compound	space group	functional	result
SrAg2F8	I422	DFT (r2SCAN)	maximum phonon wavenumber 631 cm-1; ωLO,max at Γ 631 cm-1; average phonon frequency 257 cm-1; equivalent Debye temperature for the first phonon frequency moment 492 K; largest phonon band gap 183 cm-1; zero-point vibrational energy 47.7 meV per atom
La3BiSn4O14	R-3m	DFT (r2SCAN)	ratio of bulk modulus to shear modulus 2.08; longitudinal wave speed cL 6.30 km/s; transverse speed of sound 3.41 km/s; average sound velocity 3.81 km/s; Debye temperature 471 K; glass limit of κ_lat 1.3 W/mK
Rb2HoBiSe4	P2/m	r²SCAN+rVV10 shifted to the HSE06 gap	long-wavelength refractive index 2.58; high-frequency dielectric constant ε∞ 6.67; n(589 nm) 2.85; static electronic birefringence 0.220; Δn at 589 nm 0.341; optical absorption edge at 1 μm⁻¹ (direct transitions only) 2.73 eV
CsInNpCl6	P312	r²SCAN+rVV10	energy above the convex hull 151 meV per atom; cohesive energy 3.78 eV/atom; calculated density 3.43 g/cm3; formation energy per atom including spin-orbit coupling -1.976 eV/atom